DFT-r2SCAN predicts that orthorhombic BiIn2SbO8 (Cmmm) has a number of electrons in occupied 6s states per Bi atom of 1.0, a VBM-referenced center of mass of the occupied Bi 6s partial DOS of -9.08 eV, a number of electrons in occupied 6p states per Bi atom of 1.1, a VBM-referenced center of mass of the occupied Bi 6p partial DOS of -4.16 eV, a number of electrons in occupied 5s states per In atom of 0.5 and a VBM-referenced center of mass of the occupied In 5s partial DOS of -4.95 eV.